Compound  Symmetry  Method  Wavenumber of the most intense infrared band [cm-1]  Absolute infrared intensity of the most intense band [km/mol]  Total infrared intensity [km/mol]  Highest LO frequency of the IR-active modes [cm-1]
FeB2O4  P-1  r2SCAN+U and HSE06  1008  1839  6329  1246
SiO2  Cmc21  r²SCAN  1095  572  2403  1270
Ca$_2$SnTe$_3$  Immm, no. 71  r2SCAN+rVV10 and r2SCAN  50  626  2256  208
FeNiSb$_2$Zr$_2$  R3m, no. 160  r²SCAN  241  2310  3619  302